Computed values

r2SCAN meta-GGA run on Fe5Co4Ge(100) surface (#12), 23.0 Å thin film finished: average nearest-neighbor distance ⟨dNN⟩ = 2.423 Å, slab thickness d between the centres of the outermost atoms = 21.93 Å, minimum distance between any two atoms = 2.370 Å
r²SCAN with HSE06 band edges run on M-fergusonite lutetium orthoniobate, Cl substitutional on O, Wyckoff position 8f (0.17, 0.29, 0.66) (remark: further charges may be stable) finished: zero-phonon line (ZPL) for hole capture at q = 0 = 3.86 eV, Franck–Condon shift for hole capture at charge 0 = 0.90 eV, mean energy of the phonons coupled to hole capture by a centre of charge 0 = 67 meV, Huang–Rhys factor S (lower bound, hole capture, q = 0) = 13.5, classical activation barrier to radiationless hole capture at a centre of charge 0 = 2.44 eV, emission peak energy for radiative hole capture in charge state 0 = 2.96 eV
DFT (PBEsol) run on Ti4Co3IrP4 (#215) finished: median photon energy hν for optical transitions = 3.440 eV
r2SCAN meta-GGA run on lithium gallium diselenide (#33) finished: refractive index for light polarized along the a axis = 2.316, refractive index for light polarized along the b axis = 2.259, refractive index for light polarized along the c axis = 2.315
r2SCAN meta-GGA run on Fe7Al12 (#2) finished: modulus of rigidity (G) = 73 GPa
r2SCAN meta-GGA run on Na2Li2PbO4 (#12) finished: electron effective mass = 0.43 m_e
vdW-DF-cx+SOC run on MnFe3Ga4 (#123) finished: net magnetization = 0.44 μB per atom
r²SCAN+rVV10 with HSE06 band edges run on KDyS2 (#166), Dy-on-K antisite, optimal growth conditions for forming the defect (remark: further charges may be stable) finished: energy of formation for net charge +2 with the electron chemical potential at the VBM = -4.18 eV
r2SCAN meta-GGA run on ordered CuIn1.5Ga0.5 (#115), Ag substitutional on In (site 2 of 3), 1/12 substitution finished: length of lattice vector a = 4.341 Å, unit cell dimension c = 6.162 Å, average of the 4 shortest interatomic distances from the doping site = 2.729 Å, relative change in volume per atom = -1.304 %
r²SCAN+U shifted to the HSE06 gap run on MgTi4O8 (#1) finished: calculated absorption onset relative to the band gap = 0.05 eV, optical absorption edge at 10 μm⁻¹ (direct transitions only) = 1.60 eV, direct-transition absorption coefficient α(589 nm) = 17 per μm, ideal PCE at 0.5 μm absorber thickness (direct transitions only) = 29.7 %
r²SCAN+rVV10 run on UAsTe (#129) finished: elastic modulus c11 = 127 GPa, elastic modulus c12 = 54.2 GPa, elastic modulus c13 = 52.0 GPa, elastic modulus c33 = 101 GPa, elastic modulus c44 = 45.4 GPa, elastic modulus c66 = 65.0 GPa
HSE06 with spin–orbit coupling run on Ti(AsO4)F (C2/c), electrons finished: S (600 K, doping 1e+18 cm⁻³) = -772 μV K⁻¹, S (600 K, doping 1e+19 cm⁻³) = -574 μV K⁻¹, S (600 K, doping 1e+20 cm⁻³) = -376 μV K⁻¹, S (600 K, doping 1e+21 cm⁻³) = -186 μV K⁻¹
r2SCAN meta-GGA run on Ba3Ag4Ge4 (#71) finished: interband imaginary permittivity ε″ at 0.5 eV = 40, interband imaginary permittivity ε″ at 0.75 eV = 27, interband imaginary permittivity ε″ at 1 eV = 19, interband imaginary permittivity ε″ at 1.25 eV = 15, interband imaginary permittivity ε″ at 1.5 eV = 11, interband imaginary permittivity ε″ at 2 eV = 11
r2SCAN meta-GGA run on Li2CmMo4PoO16 (#81) finished: dNN(Mo–O) = 1.76 Å, dNN(Li–O) = 2.19 Å, dNN(Po–O) = 2.31 Å, dNN(Cm–O) = 2.40 Å
r²SCAN+rVV10 run on C17H15NO5 (#2) finished: N-site Vzz = -2.46 ×10²¹ V/m², EFG asymmetry parameter η at the N site = 0.21, magnitude of CQ(N) = 1.21 MHz, N NQR frequency ν_NQR (highest line) = 0.975 MHz
r2SCAN meta-GGA run on SrYLuH8 (#47), superlattice, 1/1 stacking finished: V/N = 14.2 Å3/atom